CuSnVS4 in Imma, orthorhombic | DFT (r2SCAN) | cell volume V (28 atoms): 533.7 Å³
antifluorite Be2B in Fm-3m, cubic | AM05 | unit-cell volume (Z = 4): 94.44 Å³
OsO2 in P42/mnm | DFT (PBE) | volume of the unit cell: 65.80 Å³ | number of formula units Z: 2
AgAu2 in Immm, orthorhombic | DFT (PBEsol) | cell volume (6 atoms): 101.1 Å³ | volume per atom: 16.84 Å³